At the r²SCAN level, CaBi3O7 (Pnma) shows a total DOS at the Fermi energy calculated with SOC of 0.27 per eV per atom.
According to r²SCAN, Cu₅Au₆Ga (Immm, #71) has a total DOS at the Fermi energy calculated with SOC of 0.30 per eV per atom.